DFT results

Calculations on Cr2Be17 in R-3m with DFT-r2SCAN yield a magnetic moment of 4.95 μB/formula unit. With optB88-vdW+U+SOC, we obtain for Au2 Ba2 S5 U1 in C2/m, no. 12 (remark: another spin order may be lower) a magnetic moment of 1.61 μB per formula unit. Calculations on Cu2Fe3P6TeO24 in P1 with r2SCAN+U yield a magnetic moment per formula unit of 4.00 μB. Calculations on S3 Se1 V1 W1 in P3m1, no. 156 with DFT-r2SCAN (remark: another spin order may be lower) yield a total magnetic moment of 0.94 μB per formula unit. With DFT-r2SCAN, we obtain for AlAsO4 (aluminum orthoarsenate) in Cmmm, no. 65 a magnetic moment of 0.00 μB/formula unit. With r2SCAN+rVV10, we obtain for Hg5 Se1 Te4 in R3m, no. 160 a net moment of 0.00 μB/formula unit. With DFT-PBEsol, we obtain for Co3 Rh3 Ta1 W1 in P-4m2, no. 115 a total magnetic moment of 0.16 μB/formula unit. With r2SCAN+rVV10, we obtain for CsNO2 (caesium nitrite) in Imm2, no. 44 a total magnetic moment per formula unit of 0.00 μB. Calculations on Eu3 Se2 Sn2 Te3 in R3m, no. 160 with DFT-PBEsol (remark: another spin order may be lower) yield a total spin moment of 21.00 μB per formula unit. With r2SCAN+U+rVV10, we obtain for Cl6 Fe1 Ir1 in P-31c, no. 163 a magnetic moment per formula unit of 0.00 μB. Calculations on Pt3Te in I4/mmm with r2SCAN+rVV10 yield a total spin moment of 0.00 μB/formula unit. With DFT-r2SCAN, we obtain for Al1 Co2 Hf1 in Fm-3m, no. 225 a total magnetic moment per formula unit of 0.00 μB. Calculations on Br8 Fe2 K1 Pd1 in Cm, no. 8 with r2SCAN+U+rVV10 yield a total magnetic moment of 7.00 μB per formula unit. With DFT-r2SCAN, we obtain for H8 Mn1 Na3 in I-42m, no. 121 a net moment per formula unit of 0.00 μB. With DFT-r2SCAN, we obtain for La2CuTe4 in P21 a net magnetic moment of 0.00 μB/formula unit. Calculations on CuAlSb4O12 in P2/m with DFT-PBE yield a total magnetic moment of 0.17 μB per formula unit. Calculations on Al1 Lu1 Rh1 in Pnma, no. 62 with DFT-r2SCAN yield a magnetic moment of 0.00 μB/formula unit. With DFT-r2SCAN, we obtain for VIr3 in P63/mmc a magnetic moment per formula unit of 0.00 μB. With DFT-r2SCAN, we obtain for Ti6AlSi in P-6m2 a net moment per formula unit of 0.00 μB. Calculations on Cu1 Lu1 O4 Zn2 in R-3m, no. 166 with DFT-r2SCAN yield a magnetic moment of 0.00 μB per formula unit. With DFT-r2SCAN, we obtain for MnGaB in Cmmm a total magnetic moment of 0.00 μB/formula unit. Calculations on VAlO3 in R32 with DFT-HSE06 (remark: other calculations of this phase find no net moment) yield a magnetic moment per formula unit of 2.0 μB. With DFT-PBE, we obtain for Nb2 O8 Ti1 V1 in Cmm2, no. 35 (remark: another spin order may be lower) a net magnetic moment per f.u. of 2.94 μB. With optB88-vdW, we obtain for Co1 Fe5 Pt4 in Pmmm, no. 47 a total magnetic moment per formula unit of 16.86 μB. With DFT-r2SCAN, we obtain for Cr3P2O8 in P21/c (remark: other calculations of this phase find no net moment) a net magnetic moment per f.u. of 4.00 μB. With DFT-HSE06, we obtain for Fe1 Ni2 O6 Te1 in R3, no. 146 (remark: not the ground state) a magnetic moment of 8.01 μB per formula unit. With DFT-r2SCAN, we obtain for N2 Ni1 V1 Zr1 in I4mm, no. 107 a total magnetic moment of 0.00 μB per formula unit. Calculations on B2 O6 Pb3 in C2/m, no. 12 with r2SCAN+rVV10 yield a net moment per formula unit of 0.00 μB. With DFT-PBEsol, we obtain for Cs1 Cu2 Se4 V1 in Ama2, no. 40 a total magnetic moment of 0.00 μB/formula unit. With DFT-r2SCAN, we obtain for Mn1 P2 V1 in P-3m1, no. 164 (remark: other calculations of this phase find no net moment) a total magnetic moment per formula unit of 1.97 μB. Calculations on Mg3 Te4 Zn1 in I-42m, no. 121 with DFT-r2SCAN yield a net magnetic moment of 0.00 μB per formula unit. With rev-vdW-DF2, we obtain for B4 C1 F8 in I-4, no. 82 a magnetic moment of 0.00 μB per formula unit.